Calculated properties

Co₃Ni₄Ge₄ [P3m1] was studied in MACE-MPA-0 (machine-learned potential), where its volume of the unit cell equals 136.0 Å³ and its number of atoms in the cell equals 11.
Within r2SCAN+rVV10, NaAsSe₂ [R-3m] is found to have a volume of the conventional unit cell (hexagonal axes, Z = 3) of 272.1 Å³.
Within r2SCAN+U, Mn₂HfSe₆ [P-3m1] is found to have a volume of the unit cell of 216.8 Å³ and a number of atoms in the cell of 9.
Within DFT (r2SCAN), cubic perovskite SrNbO₃ [Pm-3m] is found to have a unit cell volume (5 atoms) of 65.84 Å³.
Within DFT (LDA), CoPt₂NiGe₄ [Pm] is found to have a volume of the conventional unit cell of 114.7 Å³ and a number of formula units Z of 1.
Within r2SCAN+rVV10, HgIn₂Se₄ [P3m1] is found to have a unit cell volume of 196.1 Å³ and a number of atoms in the cell of 7.
Within r2SCAN+rVV10, SnGe [F-43m] is found to have a unit cell volume (8 atoms) of 227.1 Å³.
LiRh2Sn [F-43m] was studied in DFT (r2SCAN), where its cell volume equals 239.5 Å³ and its number of formula units Z equals 4.
CsKRb₂Na₄Te₄ [I4mm] was studied in r2SCAN+D4, where its unit cell volume equals 896.8 Å³ and its number of formula units Z equals 2.
KLiBi₂O₆ [R32] was studied in DFT-PBEsol, where its cell volume V (hexagonal axes) equals 407.8 Å³ and its number of atoms in the cell equals 30.
Within DFT (r2SCAN), Y₂AlSi₃ [Fmmm] is found to have a cell volume V (Z = 8) of 941.8 Å³.
Within DFT (r2SCAN), CaPu₂F₇ [R-3m] is found to have a volume of the conventional unit cell (hexagonal axes) of 482.7 Å³, a number of formula units Z of 3 and a volume per atom of 16.09 Å³.
Within r2SCAN+rVV10, CdAu2O4 [I41/a] is found to have a volume of the conventional unit cell (28 atoms) of 350.3 Å³.
Ba₃Al₂GeSi [C2/m] was studied in DFT (r2SCAN), where its conventional cell volume equals 890.5 Å³, its number of atoms in the cell equals 28 and its volume per atom equals 31.80 Å³.
Ti₆Ge [P2₁/m] was studied in DFT (r2SCAN), where its unit cell volume (28 atoms) equals 464.2 Å³.
Cd2ZnWO6 [P21/c] was studied in DFT (r2SCAN), where its cell volume V equals 231.4 Å³ and its number of atoms in the cell equals 20.
rock-salt NaH was studied in CHGNet 0.3.0 (machine-learned potential), where its cell volume V (8 atoms) equals 112.4 Å³.
Ca₂Pd₂Cu [Immm] was studied in DFT-PBEsol, where its unit cell volume (Z = 2) equals 200.4 Å³.
AuBi₂F₁₂ [P-1] was studied in r2SCAN+D3(BJ), where its cell volume V equals 207.9 Å³ and its number of atoms in the cell equals 15.
Zr₆RuCd₂ [P-62m] was studied in DFT (r2SCAN), where its unit-cell volume equals 195.1 Å³, its number of atoms in the cell equals 9 and its volume per atom equals 21.67 Å³.
Within DFT-PBEsol, YFe₅ [P6/mmm] is found to have a unit cell volume of 80.75 Å³, a number of atoms in the cell of 6 and a volume per atom of 13.46 Å³.
SrPtRh₂O₆ [C2/m] was studied in DFT (r2SCAN), where its cell volume V equals 279.8 Å³, its number of formula units Z equals 2 and its volume per atom equals 13.99 Å³.
Within DFT (r2SCAN), Sr(SCN)₂ [C2/c] is found to have a unit cell volume of 538.2 Å³, a number of formula units Z of 4 and a volume per atom of 19.22 Å³.
Within DFT-PBEsol, ZnCdHg₃S₂Te₃ [Pm] is found to have a unit cell volume (20 atoms) of 585.0 Å³.